Simulation summary

Cd on Cu's site in CuC2N3 (space group Cmcm) (in equilibrium with the phases into which the crystal would decompose) was studied in r2SCAN+rVV10 with HSE06 band edges, where its formation energy with Fermi level at valence band top (charge +1) equals -1.19 eV, its formation energy with Fermi level at valence band top (charge 0) equals 1.07 eV and its formation energy with Fermi level at valence band top (charge -1) equals 4.02 eV.

Within DFT (r2SCAN), the AlPd2(0 0 1) surface (space group #62) (d_slab = 11.7 Å) is found to have a work function of 4.4 eV.

F7Mg2Tl3 (space group #139) was studied in DFT (r2SCAN), where its energy above hull equals 0.0 meV/atom, its cohesive energy equals 4.19 eV/atom, its density equals 7.24 g/cm³ and its formation energy with spin-orbit coupling equals -2.827 eV/atom.

a bilayer with WTeSe on top of PtSTe was studied in r2SCAN+rVV10 with HSE06 band edges (remark: this method failed a lab check: barrier for holes), where its hole barrier from the lower sheet into the upper equals 0.371 eV.

Within DFT (r2SCAN), AuGaS2 (space group #166) is found to have an electrons per atom (filled shells, Au 5d) of 9.6, a band centre from the valence band top (filled shells, Au 5d) of -2.92 eV, an electrons per atom (filled shells, Ga 4s) of 1.0, a band centre from the valence band top (filled shells, Ga 4s) of -7.32 eV, an electrons per atom (filled shells, Ga 4p) of 1.7 and an electrons per atom (filled shells, S 3p) of 4.6.

Within DFT (r2SCAN), Al3Cs2CuF12 (space group #166) is found to have a volume of 14 Å³/atom.

Al4As4CdMn5Se6 (space group #160) was studied in hybrid DFT (HSE06), where its calculated least direct gap equals 1.06 eV.

Within r2SCAN+SOC, a neutral Sn vacancy in LuPdSn (space group P31m) (27-atom cell) is found to have a density of states within about 0.4 eV of the Fermi level of 0.404 states/eV per atom.

ScHf3N5 (space group P-1) was studied in DFT (r2SCAN), where its calculated band gap equals 1.3 eV.

A neutral v_La center in As3GaIr4La2 (space group #115) (30 atoms per supercell) was studied in DFT (r2SCAN), where its mean outward shift of the defect site's first shell of neighbours equals -0.022 Å and its largest shift of a host atom equals 0.105 Å.

RbCr(C2O4)2·2H2O (space group #12) was studied in r2SCAN+U, where its mean spins with what they induce (Cr) equals 3 μB.

Within SevenNet-0 (machine-learned potential), CaAl3Zn (space group I4mm) is found to have a shear modulus (Hill average) of 18.78 GPa, a Young's modulus (Hill average) of 50.92 GPa, an elastic constant C11 of 73.93 GPa, an elastic constant C12 of 43.02 GPa, an elastic constant C13 of 51.61 GPa and an elastic constant C33 of 98.48 GPa.

the cubic RuSi(100)/orthorhombic Si2CN4(100) heterojunction was studied in r2SCAN+rVV10 with HSE06 band edges, where its valence offset (film less substrate) equals 2.28 eV and its conduction offset (film less substrate) equals -2.79 eV.

Within hybrid DFT (HSE06), Ag2CuW (space group #47) is found to have a volume of 16 Å³/atom.

Within rVV10, PoCl (space group C2/m) (+2.25% biaxial strain in the (001) plane) (remark: without LO-TO splitting) is found to have a highest zone-center phonon of 204 cm-1.

Al8Mo3 (space group #12) (at a temperature of 300 K) was studied in DFT (r2SCAN), where its cubic forces at classical thermal displacements percent of harmonic equals 12, its four phonon percent of heat carrying phonons scattering equals 3 and its tunnelling percent of conductivity equals 3.

Within PET-OMat-S (machine-learned potential), CHf2N3Zr2 (space group #156) (at a pressure of 1.5 GPa) is found to have a volume of 12 Å³/atom.

GeLa2N5Nb (space group #36) was studied in hybrid DFT (HSE06), where its calculated least direct gap equals 1.73 eV and its calculated band gap with spin-orbit coupling equals 1.43 eV.

Y3RhGe3 (space group C2/m) was studied in DFT (r2SCAN), where its resistivity times mean free path along worst axis equals 36.3 ×10⁻¹⁶ Ω m².

Within PBE0, monoclinic tridymite (O2Si) (space group #9) is found to have a magnetic moment of 0.0 μB/atom.

Within HSE06 with spin-orbit coupling where it matters, over all directions, AlIn2P3 (space group #119) is found to have an electron effective mass of 0.18 m_e.

LiO2Ta (space group #194) was studied in DFT (PBEsol), where its long-wavelength refractive index (mean over directions) equals 2.777.

Al7Ga3Zn2 (space group #10) was studied in DFT (r2SCAN), where its permittivity at 633 nm (ε1) equals -55 and its permittivity at 633 nm (ε2) equals 27.

ClCr2ISe2 (space group #25) was studied in hybrid DFT (HSE06), where its calculated widest gap near the Fermi level equals 0.951 eV, its calculated gap between filled and empty levels equals 0.951 eV and its largest spin moment on one atom equals 3.099 μB.